Simulation summary

- α-Cs2MoO4 (space group Pnma), temperature: 300: Boltzmann equation in r²SCAN mean ratio of phonon line width to phonon frequency at 300 K (DFT-BTE, r2SCAN) 66.9 %